Simulation summary

HSE06 run on rhombohedral YbCaNBr in R3m, #160 finished: theoretical least direct gap = 1.55 eV, theoretical band gap with spin-orbit coupling = 0.97 eV, theoretical least direct gap with spin-orbit coupling = 1.00 eV
HSE06 run on Cs2TeSe3 in P21/c finished: theoretical least direct gap = 2.45 eV
HSE06 run on Na3Fe(PO4)2 in C2/c finished: theoretical least direct gap = 3.84 eV
HSE06 run on monoclinic MnSbO4 in P21/c, #14 finished: theoretical least direct gap = 2.17 eV, theoretical band gap with spin-orbit coupling = 1.83 eV
HSE06 run on rhombohedral K2P in R-3m, #166 finished: theoretical least direct gap = 0.89 eV
HSE06 run on monoclinic NpCl4 in C2/m, #12 finished: theoretical least direct gap = 2.85 eV
HSE06 run on monoclinic PuEr2Na3S6 in C2/m, #12 (remark: 4f levels left out) finished: theoretical least direct gap = 2.73 eV
HSE06 run on orthorhombic Al4Bi2O9 in Pbam, #55 finished: theoretical least direct gap = 4.04 eV
HSE06 run on triclinic IrPb2Br8 in P-1, #2 finished: theoretical least direct gap = 0.74 eV
r2SCAN+rVV10 run on triclinic C5H11O6P in P-1, #2 finished: theoretical least direct gap = 6.05 eV
HSE06 run on C6H4AgN3O3 in P21/c finished: theoretical least direct gap = 3.72 eV, theoretical band gap with spin-orbit coupling = 3.67 eV
r2SCAN+rVV10 run on monoclinic In2Zn3Cl8 in C2/m, #12 finished: theoretical least direct gap = 3.70 eV
HSE06 run on orthorhombic BiSr2BaLi3Sb2 in Amm2, #38 finished: theoretical least direct gap = 1.36 eV, theoretical band gap with spin-orbit coupling = 1.01 eV, theoretical least direct gap with spin-orbit coupling = 1.01 eV
HSE06 run on KSm(SO4)2 in P-1 (remark: 4f levels left out) finished: theoretical least direct gap = 7.51 eV
HSE06 run on tetragonal CoBiBa2O6 in I4/mmm, #139 finished: theoretical least direct gap = 1.47 eV, theoretical band gap with spin-orbit coupling = 1.35 eV
HSE06 run on monoclinic RuTlO4Cl in C2/m, #12 finished: theoretical least direct gap = 1.47 eV, theoretical band gap with spin-orbit coupling = 1.43 eV, theoretical least direct gap with spin-orbit coupling = 1.48 eV